Simulation summary

[PBEsol, harmonic] NiZrTbSb4 (Pmm2), element: Ni: ratio of upper to lower edge frequency of the lowest phonon band gap (PBEsol, 1 if no gap) = 1.09, phonon zero-point energy (ZPE) with the PBEsol functional = 23.9 meV/atom, S_vib (298 K, PBEsol) = 277.9 J/(mol K), PBEsol nickel phonon band center = 198 cm^-1, mean force constant of Ni (PBEsol) = 153 N/m, PBEsol rms displacement of Ni along one axis at 0 K = 0.0429 Å
[PBEsol, harmonic] cesium tellurite (Cs2TeO3) (P31m): ratio of upper to lower edge frequency of the lowest phonon band gap (PBEsol, 1 if no gap) = 1.7, phonon zero-point energy (ZPE) with the PBEsol functional = 38.8 meV/atom, S_vib (298 K, PBEsol) = 235.8 J/(mol K)
[PBEsol, harmonic] lead fluoride (PbF2) (Fm-3m): ratio of upper to lower edge frequency of the lowest phonon band gap (PBEsol, 1 if no gap) = 1.18, phonon zero-point energy (ZPE) with the PBEsol functional = 28.0 meV/atom, S_vib (298 K, PBEsol) = 112.2 J/(mol K); vs measured: standard entropy = 114.4 J/(mol K) (beta, 298.15 K)
[PBEsol, harmonic] SnThTl2Te4 (C2/m): ratio of upper to lower edge frequency of the lowest phonon band gap (PBEsol, 1 if no gap) = 1, phonon zero-point energy (ZPE) with the PBEsol functional = 13.8 meV/atom, S_vib (298 K, PBEsol) = 428.8 J/(mol K)
[PBEsol, harmonic] RuZr2Si2 (P4/mbm): ratio of upper to lower edge frequency of the lowest phonon band gap (PBEsol, 1 if no gap) = 1.36, phonon zero-point energy (ZPE) with the PBEsol functional = 44.3 meV/atom, S_vib (298 K, PBEsol) = 132.0 J/(mol K)
[PBEsol, harmonic] Ag3SrBa2Sb3 (P6322), element: Sr: ratio of upper to lower edge frequency of the lowest phonon band gap (PBEsol, 1 if no gap) = 1.08, phonon zero-point energy (ZPE) with the PBEsol functional = 17.3 meV/atom, S_vib (298 K, PBEsol) = 425.7 J/(mol K), harmonic lattice specific heat at 298 K computed with the PBEsol functional = 220.5 J/(mol K), PBEsol strontium phonon band center = 86 cm^-1, PBEsol rms displacement of Sr along one axis at 298 K = 0.118 Å
[PBEsol, harmonic] CsLaF4 (P4/mmm): ratio of upper to lower edge frequency of the lowest phonon band gap (PBEsol, 1 if no gap) = 1, phonon zero-point energy (ZPE) with the PBEsol functional = 35.3 meV/atom, S_vib (298 K, PBEsol) = 192.6 J/(mol K), harmonic lattice specific heat at 298 K computed with the PBEsol functional = 138.0 J/(mol K)
[PBEsol, harmonic] MgBa2S2F2 (I-4m2): ratio of upper to lower edge frequency of the lowest phonon band gap (PBEsol, 1 if no gap) = 1, phonon zero-point energy (ZPE) with the PBEsol functional = 33.2 meV/atom, S_vib (298 K, PBEsol) = 229.6 J/(mol K), harmonic lattice specific heat at 298 K computed with the PBEsol functional = 162.4 J/(mol K)
[PBEsol, harmonic] CaSmCuCoO6 (R3): ratio of upper to lower edge frequency of the lowest phonon band gap (PBEsol, 1 if no gap) = 1, phonon zero-point energy (ZPE) with the PBEsol functional = 56.0 meV/atom, S_vib (298 K, PBEsol) = 229 J/(mol K)
[PBEsol, harmonic] NbBeB (P-6m2): ratio of upper to lower edge frequency of the lowest phonon band gap (PBEsol, 1 if no gap) = 1.46, phonon zero-point energy (ZPE) with the PBEsol functional = 91.2 meV/atom, S_vib (298 K, PBEsol) = 36.6 J/(mol K), harmonic lattice specific heat at 298 K computed with the PBEsol functional = 47.7 J/(mol K)
[PBEsol, harmonic] KF3 (R-3m): ratio of upper to lower edge frequency of the lowest phonon band gap (PBEsol, 1 if no gap) = 1.45, phonon zero-point energy (ZPE) with the PBEsol functional = 38.2 meV/atom, S_vib (298 K, PBEsol) = 131.2 J/(mol K), harmonic lattice specific heat at 298 K computed with the PBEsol functional = 89.6 J/(mol K)
[PBEsol, harmonic] CuRu2Sb (Fm-3m), element: Sb: ratio of upper to lower edge frequency of the lowest phonon band gap (PBEsol, 1 if no gap) = 1, phonon zero-point energy (ZPE) with the PBEsol functional = 29.7 meV/atom, S_vib (298 K, PBEsol) = 135.2 J/(mol K), harmonic lattice specific heat at 298 K computed with the PBEsol functional = 94.4 J/(mol K), PBEsol antimony phonon band center = 166 cm^-1, PBEsol rms displacement of Sb along one axis at 298 K = 0.064 Å
[PBEsol, harmonic] Co2BeO4 (Fd-3m): ratio of upper to lower edge frequency of the lowest phonon band gap (PBEsol, 1 if no gap) = 1, phonon zero-point energy (ZPE) with the PBEsol functional = 89.8 meV/atom, S_vib (298 K, PBEsol) = 75.6 J/(mol K)
[PBEsol, harmonic] CaBN (Cmcm): ratio of upper to lower edge frequency of the lowest phonon band gap (PBEsol, 1 if no gap) = 2, phonon zero-point energy (ZPE) with the PBEsol functional = 81.2 meV/atom, S_vib (298 K, PBEsol) = 47.7 J/(mol K)
[PBEsol, harmonic] BeLiBr3 (C2/c): ratio of upper to lower edge frequency of the lowest phonon band gap (PBEsol, 1 if no gap) = 1.09, phonon zero-point energy (ZPE) with the PBEsol functional = 36.3 meV/atom, S_vib (298 K, PBEsol) = 177.5 J/(mol K)
[PBEsol, harmonic] Pd5AlP (P4/mmm): ratio of upper to lower edge frequency of the lowest phonon band gap (PBEsol, 1 if no gap) = 1.16, phonon zero-point energy (ZPE) with the PBEsol functional = 34.1 meV/atom, S_vib (298 K, PBEsol) = 220.5 J/(mol K), harmonic lattice specific heat at 298 K computed with the PBEsol functional = 161.7 J/(mol K)